Simulation summary

Crystal  Symmetry  System  expt.  Theory  Electronic heat capacity coefficient γ [mJ/(mol K²)]
MgHfNiZn  F4̄3m  in the MgHfPtZn lattice  -  PBEsol+DMFT  6.712
fcc cobalt metal (Co)  -  -  Co (P63/mmc): Sommerfeld coefficient 4.73 mJ/(mol K²) (low-temperature specific heat)  PBEsol+DMFT  13.03
TiCu₃  Pmmn  -  -  PBEsol+DMFT  7.872
CoNi₂Ru  I4/mmm  -  -  PBEsol+DMFT  18.912
ScPdIn₂  Cmcm  -  -  PBEsol+DMFT  4.072
CoCu5  Cmmm  on the lattice of PdCu5  -  PBEsol+DMFT  88.14
hexagonal NiSe  P63/mmc  -  -  PBEsol+DMFT  4.570
CaMo₂O₅  P2₁/m  -  -  PBEsol+DMFT  10.480
CoNi₃Ag₂  P3m1  -  -  PBEsol+DMFT  75.06
RuBiSb  P2₁/c  -  -  PBEsol+DMFT  0.726
Mo₄AuGeC₂  P6̄m2  -  -  PBEsol+DMFT  10.576
Ta₃ZrTi₂N₆  P4/mmm  -  -  PBEsol+DMFT  12.70
RuCo₂Pt₄Ni  P2/m  -  -  PBEsol+DMFT  76.656
TiAu₂Zn  P4/mmm  in the TiAu₂Al lattice  -  PBEsol+DMFT  11.828
VTe2  R3m  at 0.5 GPa  -  PBEsol+DMFT  17.979
TiNb₂Pt  P4₂/mmc  -  -  PBEsol+DMFT  7.472
Ta₃NbW₂Co₂  Pmm2  in the Ta₃NbW₂Ru₂ lattice  -  PBEsol+DMFT  26.968
Co₃Pd  Immm  -  -  PBEsol+DMFT  146.24
TiIrCo₄  F4̄3m  -  -  PBEsol+DMFT  86.94
TiMoS₂Se₂  P3m1  -  -  PBEsol+DMFT  2.316
WNi₂  Cmcm  -  -  PBEsol+DMFT  3.354
Zr₄VC₃N₂  R3̄m  -  -  PBEsol+DMFT  7.62
vanadium monohydride (VH)  Cccm  -  -  PBEsol+DMFT  1.904
BaCrPO₆  P312  in the BaMoPO₆ lattice  -  PBEsol+DMFT  50.823
Ti2Cr2C3  R-3m  on the lattice of Ti2Mo2C3  -  PBEsol+DMFT  44.765
L12 PtNi₃ (111)  Pm3̄m  8.3 Å thick film  -  PBEsol+DMFT  80.56
Fe4Ga  I4/m  -  -  PBEsol+DMFT  106.75
NiCuTe (001)  P4/nmm  17.3 Å thick film  -  PBEsol+DMFT  4.941
LaNiAl  P6̄m2  -  LaNiAl (phase not stated): Sommerfeld coefficient 1.899 mJ/(mol K²) (heat capacity)  PBEsol+DMFT  7.173
MgNi₂Ga  P4/mmm  -  -  PBEsol+DMFT  5.980
Zr₂CoRh  Cmmm  -  -  PBEsol+DMFT  10.444
MoIr5  Cmmm  at 4 GPa  -  PBEsol+DMFT  10.794